* orthorhombic nickel monoboride (NiB) (Pnma, orthorhombic): r²SCAN lowest optical-branch frequency at the BZ center (negative for an imaginary mode) 175.3 1/cm, isotropically averaged linear thermal expansion coefficient (TEC) at 300 K 9.411 ×10⁻⁶ K⁻¹, average Grüneisen parameter at 300 K 1.953, constant-pressure heat capacity at 300 K 38.24 J/(mol K), absolute entropy at 298.15 K 35.20 J/(mol K) [expt.: NiB (Cmcm): heat capacity 34.63 J/(mol K) (298.15 K), standard entropy 30.1 J/(mol K) (298 K)]
* cubic Pb3Sn (Pm-3m, cubic): GGA-PBEsol isotropically averaged linear thermal expansion coefficient (TEC) at 300 K 23.40 ×10⁻⁶ K⁻¹, average Grüneisen parameter at 300 K 2.430, constant-pressure heat capacity at 300 K 105.72 J/(mol K), absolute entropy at 298.15 K 244.24 J/(mol K)
* cubic FeMn2As (F-43m, cubic): r²SCAN energy above hull (E_hull) 253 meV/atom, crystal binding energy relative to isolated atoms 3.52 eV/atom, D(EF) 0.36 per eV per atom, bare Sommerfeld coefficient 3.36 mJ/(mol K²), ρ 7.75 g/cm3
* orthorhombic Ru2MoTaSi2 (Pmm2, orthorhombic), 1 + 1 superlattice: PBEsol+DMFT γ 6.714 mJ/(mol K²)